{"formula": "hexagonal GaCo2Ca", "sg": "P6_3/mmc", "xc": "r²SCAN", "width of hyperbolic range [eV]": 0.64, "mean interband ε2 from 800 to 2500 nm": 13}
{"formula": "monoclinic Nb2AuS6", "sg": "C2/m", "xc": "r²SCAN+rVV10", "width of hyperbolic range [eV]": 0.20, "mean interband ε2 from 800 to 2500 nm": 9.8}
{"formula": "monoclinic Al2Ca3", "sg": "C2/c", "xc": "r²SCAN", "width of hyperbolic range [eV]": 0.00, "mean interband ε2 from 800 to 2500 nm": 34}
{"formula": "Sr3Pt2Ge2", "sg": "Immm", "xc": "r²SCAN", "width of hyperbolic range [eV]": 0.32, "mean interband ε2 from 800 to 2500 nm": 30}
{"formula": "rhombohedral Ni2CoLa", "sg": "R-3m", "xc": "r²SCAN", "width of hyperbolic range [eV]": 0.00, "mean interband ε2 from 800 to 2500 nm": 35}
{"formula": "tetragonal Al4Co2Fe", "sg": "I4/mmm", "xc": "r²SCAN", "width of hyperbolic range [eV]": 0.00, "mean interband ε2 from 800 to 2500 nm": 40}
{"formula": "orthorhombic Zn16Ti", "sg": "Cmcm", "xc": "r²SCAN", "width of hyperbolic range [eV]": 0.00, "mean interband ε2 from 800 to 2500 nm": 64}
{"formula": "tetragonal Fe5Mn2V", "sg": "I4/mmm", "xc": "r²SCAN", "width of hyperbolic range [eV]": 0.00, "mean interband ε2 from 800 to 2500 nm": 45}
{"formula": "tetragonal Mo4VTi", "sg": "P4/mmm", "xc": "r²SCAN", "width of hyperbolic range [eV]": 0.00, "mean interband ε2 from 800 to 2500 nm": 47}
{"formula": "orthorhombic Sn4In2Ba", "sg": "Cmmm", "xc": "r²SCAN", "width of hyperbolic range [eV]": 0.00, "mean interband ε2 from 800 to 2500 nm": 58}
{"formula": "monoclinic Zr5Y", "sg": "Cm", "xc": "r²SCAN", "width of hyperbolic range [eV]": 0.00, "mean interband ε2 from 800 to 2500 nm": 48}
{"formula": "orthorhombic Ga4PdSc", "sg": "Cmcm", "xc": "r²SCAN", "width of hyperbolic range [eV]": 0.00, "mean interband ε2 from 800 to 2500 nm": 44}
{"formula": "tetragonal BiGa2Rh5Y2", "sg": "P4/mbm", "xc": "r²SCAN", "width of hyperbolic range [eV]": 0.00, "mean interband ε2 from 800 to 2500 nm": 38}
{"formula": "tetragonal Al5HfSc4", "sg": "P4/mmm", "xc": "r²SCAN", "width of hyperbolic range [eV]": 0.00, "mean interband ε2 from 800 to 2500 nm": 28}
{"formula": "orthorhombic Ga3Ir2Ca", "sg": "Cmcm", "xc": "r²SCAN", "width of hyperbolic range [eV]": 0.00, "mean interband ε2 from 800 to 2500 nm": 41}
{"formula": "Ca4ZnGa3", "sg": "Pmm2", "xc": "r²SCAN", "width of hyperbolic range [eV]": 0.04, "mean interband ε2 from 800 to 2500 nm": 25}
{"formula": "tetragonal Zn3Pd2Zr", "sg": "P4mm", "xc": "r²SCAN", "width of hyperbolic range [eV]": 0.00, "mean interband ε2 from 800 to 2500 nm": 43}
{"formula": "tetragonal AlFe2", "sg": "I4/mmm", "xc": "r²SCAN", "width of hyperbolic range [eV]": 0.00, "mean interband ε2 from 800 to 2500 nm": 23}
{"formula": "orthorhombic Al2Mg3Sc2", "sg": "Cmmm", "xc": "r²SCAN", "width of hyperbolic range [eV]": 0.00, "mean interband ε2 from 800 to 2500 nm": 56}
{"formula": "AgBiSn2Te4", "sg": "P2/m", "xc": "r²SCAN+rVV10", "width of hyperbolic range [eV]": 0.00, "mean interband ε2 from 800 to 2500 nm": 56}
{"formula": "orthorhombic ordered Sr0.5Ca0.5Ag", "sg": "Pmma", "xc": "r²SCAN", "width of hyperbolic range [eV]": 0.00, "mean interband ε2 from 800 to 2500 nm": 26}
{"formula": "trigonal Ga2Pt2MgBa", "sg": "P-3m1", "xc": "r²SCAN", "width of hyperbolic range [eV]": 0.89, "mean interband ε2 from 800 to 2500 nm": 20}
{"formula": "tetragonal Sn2IrRuSr", "sg": "P4/nmm", "xc": "r²SCAN", "width of hyperbolic range [eV]": 0.00, "mean interband ε2 from 800 to 2500 nm": 31}
{"formula": "tetragonal GaIn3Au4Ba2", "sg": "P-4m2", "xc": "r²SCAN", "width of hyperbolic range [eV]": 0.00, "mean interband ε2 from 800 to 2500 nm": 36}
{"formula": "Cu2Si", "sg": "Cmcm", "xc": "r²SCAN", "width of hyperbolic range [eV]": 0.00, "mean interband ε2 from 800 to 2500 nm": 54}
{"formula": "orthorhombic Ni5MgAs3", "sg": "Cmcm", "xc": "r²SCAN", "width of hyperbolic range [eV]": 0.00, "mean interband ε2 from 800 to 2500 nm": 39}
{"formula": "HfNb2Ga", "sg": "Cmcm", "xc": "r²SCAN", "width of hyperbolic range [eV]": 0.00, "mean interband ε2 from 800 to 2500 nm": 49}
{"formula": "La4S3", "sg": "R-3m", "xc": "r²SCAN+rVV10", "width of hyperbolic range [eV]": 0.00, "mean interband ε2 from 800 to 2500 nm": 31}
{"formula": "tetragonal In4ZnAg3Ba2", "sg": "P-4m2", "xc": "r²SCAN", "width of hyperbolic range [eV]": 0.00, "mean interband ε2 from 800 to 2500 nm": 34}
{"formula": "MgZn6Ga2", "sg": "Immm", "xc": "r²SCAN", "width of hyperbolic range [eV]": 0.00, "mean interband ε2 from 800 to 2500 nm": 94}
{"formula": "BaIrCuZn", "sg": "R3m", "xc": "r²SCAN", "width of hyperbolic range [eV]": 0.00, "mean interband ε2 from 800 to 2500 nm": 19}
{"formula": "tetragonal V2GaO4", "sg": "I4_1/amd", "xc": "r²SCAN+U", "width of hyperbolic range [eV]": 0.65, "mean interband ε2 from 800 to 2500 nm": 0.19}